Simulation summary

According to r2SCAN meta-GGA, monoclinic ordered Cs0.5Li0.5F (C2/c, monoclinic) has an electron Fröhlich coupling constant of 5.07, a polaron binding energy for electrons of 170 meV, an electron polaron mass of 2.0 m0 and a mean LO phonon frequency ωLO of 31 meV.
At the r2SCAN meta-GGA level, V3MoRu (C2/m) shows a bulk elastic modulus of 246 GPa.